DFT results

Compound  Symmetry  Theory  Result
CeYP2  R-3m  r2SCAN  intraband plasma frequency 1.88 eV; square root of the mean-square Fermi velocity 1.83 ×10⁵ m/s; ρ_0λ product 50.1 ×10⁻¹⁶ Ω m²; smallest principal plasma frequency 1.86 eV; plasma frequency along the direction where it is highest 1.88 eV; resistivity scaling figure of merit ρλ for the best axis 46.5 ×10⁻¹⁶ Ω m²
MnNi4Ge  C2/m  r2SCAN  intraband plasma frequency 3.07 eV; square root of the mean-square Fermi velocity 2.97 ×10⁵ m/s; ρ_0λ product 16.8 ×10⁻¹⁶ Ω m²; smallest principal plasma frequency 2.21 eV; plasma frequency along the direction where it is highest 3.58 eV; resistivity scaling figure of merit ρλ for the best axis 12.5 ×10⁻¹⁶ Ω m²
SrNi2Ir  R3m  r2SCAN  intraband plasma frequency 2.60 eV; square root of the mean-square Fermi velocity 2.53 ×10⁵ m/s; ρ_0λ product 31.9 ×10⁻¹⁶ Ω m²; smallest principal plasma frequency 1.47 eV; plasma frequency along the direction where it is highest 3.01 eV; resistivity scaling figure of merit ρλ for the best axis 23.0 ×10⁻¹⁶ Ω m²
Pd12Pt6Sn  R-3  r2SCAN  intraband plasma frequency 3.07 eV; square root of the mean-square Fermi velocity 1.94 ×10⁵ m/s; ρ_0λ product 12.2 ×10⁻¹⁶ Ω m²; smallest principal plasma frequency 3.01 eV; plasma frequency along the direction where it is highest 3.09 eV; resistivity scaling figure of merit ρλ for the best axis 12.2 ×10⁻¹⁶ Ω m²
americium(III) oxybromide (AmOBr)  P4/nmm  r2SCAN  intraband plasma frequency 0.52 eV; square root of the mean-square Fermi velocity 0.92 ×10⁵ m/s; ρ_0λ product 183 ×10⁻¹⁶ Ω m²; smallest principal plasma frequency 0.04 eV; plasma frequency along the direction where it is highest 0.63 eV; resistivity scaling figure of merit ρλ for the best axis 122 ×10⁻¹⁶ Ω m²
Ti2MoSi  P4/mmm  r2SCAN  intraband plasma frequency 3.91 eV; square root of the mean-square Fermi velocity 4.89 ×10⁵ m/s; ρ_0λ product 17.0 ×10⁻¹⁶ Ω m²; smallest principal plasma frequency 3.50 eV; plasma frequency along the direction where it is highest 4.63 eV; resistivity scaling figure of merit ρλ for the best axis 13.6 ×10⁻¹⁶ Ω m²
La3Bi  Pm-3m  r2SCAN+rVV10  intraband plasma frequency 4.76 eV; square root of the mean-square Fermi velocity 4.94 ×10⁵ m/s; ρ_0λ product 11.3 ×10⁻¹⁶ Ω m²
Ba2Pd4SnBi3  P-4m2  r2SCAN+rVV10  intraband plasma frequency 4.13 eV; square root of the mean-square Fermi velocity 5.73 ×10⁵ m/s; ρ_0λ product 17.1 ×10⁻¹⁶ Ω m²; smallest principal plasma frequency 2.41 eV; plasma frequency along the direction where it is highest 4.77 eV; resistivity scaling figure of merit ρλ for the best axis 13.2 ×10⁻¹⁶ Ω m²
Pt3AgB  Imm2  r2SCAN  intraband plasma frequency 5.76 eV; square root of the mean-square Fermi velocity 7.85 ×10⁵ m/s; ρ_0λ product 12.1 ×10⁻¹⁶ Ω m²; smallest principal plasma frequency 4.54 eV; plasma frequency along the direction where it is highest 7.46 eV; resistivity scaling figure of merit ρλ for the best axis 6.84 ×10⁻¹⁶ Ω m²
VRh6Ga5  Cmmm  r2SCAN  intraband plasma frequency 3.33 eV; square root of the mean-square Fermi velocity 4.38 ×10⁵ m/s; ρ_0λ product 21.4 ×10⁻¹⁶ Ω m²; smallest principal plasma frequency 2.81 eV; plasma frequency along the direction where it is highest 3.73 eV; resistivity scaling figure of merit ρλ for the best axis 18.4 ×10⁻¹⁶ Ω m²
ScMgAl4  F-43m  r2SCAN  intraband plasma frequency 5.30 eV; square root of the mean-square Fermi velocity 5.74 ×10⁵ m/s; ρ_0λ product 10.7 ×10⁻¹⁶ Ω m²
CuAg3Au2  P-1  r2SCAN  intraband plasma frequency 7.41 eV; square root of the mean-square Fermi velocity 11.5 ×10⁵ m/s; ρ_0λ product 10.7 ×10⁻¹⁶ Ω m²; smallest principal plasma frequency 7.03 eV; plasma frequency along the direction where it is highest 7.77 eV; resistivity scaling figure of merit ρλ for the best axis 9.80 ×10⁻¹⁶ Ω m²
FeNiPt  Cm  r2SCAN  intraband plasma frequency 5.48 eV; square root of the mean-square Fermi velocity 4.52 ×10⁵ m/s; ρ_0λ product 10.3 ×10⁻¹⁶ Ω m²; smallest principal plasma frequency 5.36 eV; plasma frequency along the direction where it is highest 5.65 eV; resistivity scaling figure of merit ρλ for the best axis 9.49 ×10⁻¹⁶ Ω m²
Y3Ge5  P-62c  r2SCAN  intraband plasma frequency 3.31 eV; square root of the mean-square Fermi velocity 6.63 ×10⁵ m/s; ρ_0λ product 30.7 ×10⁻¹⁶ Ω m²; smallest principal plasma frequency 2.81 eV; plasma frequency along the direction where it is highest 3.53 eV; resistivity scaling figure of merit ρλ for the best axis 27.6 ×10⁻¹⁶ Ω m²
GdRh3Si2  P6/mmm  r2SCAN  intraband plasma frequency 4.87 eV; square root of the mean-square Fermi velocity 7.76 ×10⁵ m/s; ρ_0λ product 17.5 ×10⁻¹⁶ Ω m²; smallest principal plasma frequency 2.78 eV; plasma frequency along the direction where it is highest 7.45 eV; resistivity scaling figure of merit ρλ for the best axis 8.12 ×10⁻¹⁶ Ω m²
Sc2RhAu  P4/mmm  r2SCAN  intraband plasma frequency 6.12 eV; square root of the mean-square Fermi velocity 6.72 ×10⁵ m/s; ρ_0λ product 9.22 ×10⁻¹⁶ Ω m²; smallest principal plasma frequency 5.04 eV; plasma frequency along the direction where it is highest 6.59 eV; resistivity scaling figure of merit ρλ for the best axis 8.17 ×10⁻¹⁶ Ω m²
BaPd2PtGa4  R-3m  r2SCAN  intraband plasma frequency 4.90 eV; square root of the mean-square Fermi velocity 7.51 ×10⁵ m/s; ρ_0λ product 17.0 ×10⁻¹⁶ Ω m²; smallest principal plasma frequency 2.60 eV; plasma frequency along the direction where it is highest 5.71 eV; resistivity scaling figure of merit ρλ for the best axis 12.9 ×10⁻¹⁶ Ω m²
Y2HfNbN4  P2/m  r2SCAN  intraband plasma frequency 5.09 eV; square root of the mean-square Fermi velocity 6.38 ×10⁵ m/s; ρ_0λ product 12.7 ×10⁻¹⁶ Ω m²; smallest principal plasma frequency 4.63 eV; plasma frequency along the direction where it is highest 5.33 eV; resistivity scaling figure of merit ρλ for the best axis 11.6 ×10⁻¹⁶ Ω m²
VMoPd4  P4/mmm  r2SCAN  intraband plasma frequency 4.69 eV; square root of the mean-square Fermi velocity 4.51 ×10⁵ m/s; ρ_0λ product 11.2 ×10⁻¹⁶ Ω m²; smallest principal plasma frequency 2.81 eV; plasma frequency along the direction where it is highest 5.39 eV; resistivity scaling figure of merit ρλ for the best axis 8.62 ×10⁻¹⁶ Ω m²
Th3Bi2N2  C2/m  r2SCAN+rVV10  intraband plasma frequency 0.54 eV; square root of the mean-square Fermi velocity 3.30 ×10⁵ m/s; ρ_0λ product 578 ×10⁻¹⁶ Ω m²; smallest principal plasma frequency 0.20 eV; plasma frequency along the direction where it is highest 0.75 eV; resistivity scaling figure of merit ρλ for the best axis 322 ×10⁻¹⁶ Ω m²
Y2Rh2Al  Immm  r2SCAN  intraband plasma frequency 3.64 eV; square root of the mean-square Fermi velocity 4.52 ×10⁵ m/s; ρ_0λ product 18.8 ×10⁻¹⁶ Ω m²; smallest principal plasma frequency 2.47 eV; plasma frequency along the direction where it is highest 5.05 eV; resistivity scaling figure of merit ρλ for the best axis 11.3 ×10⁻¹⁶ Ω m²
Ti3AlO  Pm-3m  r2SCAN  intraband plasma frequency 3.38 eV; square root of the mean-square Fermi velocity 2.50 ×10⁵ m/s; ρ_0λ product 11.6 ×10⁻¹⁶ Ω m²; transport spin polarization P_t 4 %
Ni6Cu5As  Immm  r2SCAN  intraband plasma frequency 4.47 eV; square root of the mean-square Fermi velocity 4.50 ×10⁵ m/s; ρ_0λ product 11.7 ×10⁻¹⁶ Ω m²; smallest principal plasma frequency 3.79 eV; plasma frequency along the direction where it is highest 5.38 eV; resistivity scaling figure of merit ρλ for the best axis 8.31 ×10⁻¹⁶ Ω m²
LaPt2Ga2  I4/mmm  r2SCAN  intraband plasma frequency 5.52 eV; square root of the mean-square Fermi velocity 6.12 ×10⁵ m/s; ρ_0λ product 10.4 ×10⁻¹⁶ Ω m²; smallest principal plasma frequency 3.56 eV; plasma frequency along the direction where it is highest 6.28 eV; resistivity scaling figure of merit ρλ for the best axis 8.18 ×10⁻¹⁶ Ω m²
Ba6IrPdAu2  R3  r2SCAN  intraband plasma frequency 1.98 eV; square root of the mean-square Fermi velocity 2.89 ×10⁵ m/s; smallest principal plasma frequency 1.88 eV; plasma frequency along the direction where it is highest 2.16 eV
Sc2Zr5In  Amm2  r2SCAN  intraband plasma frequency 2.05 eV; square root of the mean-square Fermi velocity 1.72 ×10⁵ m/s; ρ_0λ product 22.2 ×10⁻¹⁶ Ω m²; smallest principal plasma frequency 2.01 eV; plasma frequency along the direction where it is highest 2.10 eV; resistivity scaling figure of merit ρλ for the best axis 20.9 ×10⁻¹⁶ Ω m²
AgPd4O8  R-3m  r2SCAN  intraband plasma frequency 1.73 eV; square root of the mean-square Fermi velocity 3.02 ×10⁵ m/s; ρ_0λ product 54.8 ×10⁻¹⁶ Ω m²; smallest principal plasma frequency 1.30 eV; plasma frequency along the direction where it is highest 1.91 eV; resistivity scaling figure of merit ρλ for the best axis 47.0 ×10⁻¹⁶ Ω m²
Ba2Au3Ga4Sb  P-4m2  r2SCAN  intraband plasma frequency 3.40 eV; square root of the mean-square Fermi velocity 5.62 ×10⁵ m/s; ρ_0λ product 25.0 ×10⁻¹⁶ Ω m²; smallest principal plasma frequency 1.72 eV; plasma frequency along the direction where it is highest 3.99 eV; resistivity scaling figure of merit ρλ for the best axis 18.6 ×10⁻¹⁶ Ω m²
Hf2CSb  R-3m  r2SCAN  intraband plasma frequency 4.98 eV; square root of the mean-square Fermi velocity 6.08 ×10⁵ m/s; ρ_0λ product 12.7 ×10⁻¹⁶ Ω m²; smallest principal plasma frequency 2.90 eV; plasma frequency along the direction where it is highest 5.75 eV; resistivity scaling figure of merit ρλ for the best axis 9.72 ×10⁻¹⁶ Ω m²
CoMnTe2  P-4m2  r2SCAN+rVV10  intraband plasma frequency 1.99 eV; square root of the mean-square Fermi velocity 3.33 ×10⁵ m/s; ρ_0λ product 46.5 ×10⁻¹⁶ Ω m²; smallest principal plasma frequency 0.59 eV; plasma frequency along the direction where it is highest 2.40 eV; resistivity scaling figure of merit ρλ for the best axis 32.3 ×10⁻¹⁶ Ω m²
YCu2Ga5  Immm  r2SCAN  intraband plasma frequency 5.25 eV; square root of the mean-square Fermi velocity 8.66 ×10⁵ m/s; ρ_0λ product 16.2 ×10⁻¹⁶ Ω m²; smallest principal plasma frequency 4.40 eV; plasma frequency along the direction where it is highest 6.02 eV; resistivity scaling figure of merit ρλ for the best axis 12.8 ×10⁻¹⁶ Ω m²
Mg8Rh2Ir  C2/m  r2SCAN  intraband plasma frequency 4.52 eV; square root of the mean-square Fermi velocity 6.66 ×10⁵ m/s; ρ_0λ product 16.7 ×10⁻¹⁶ Ω m²; smallest principal plasma frequency 4.06 eV; plasma frequency along the direction where it is highest 5.12 eV; resistivity scaling figure of merit ρλ for the best axis 12.9 ×10⁻¹⁶ Ω m²